Task: estimate the MACE-MPA-0 (machine-learned potential) result for Mn7CuO8 (P4/mmm) (remark: not the ground state).
Answer: conventional cell volume 183.1 Å³ and number of formula units Z 1

Task: estimate the LAK result for monoclinic CeO4P.
Answer: conventional cell volume 308.2 Å³ and number of atoms in the cell 24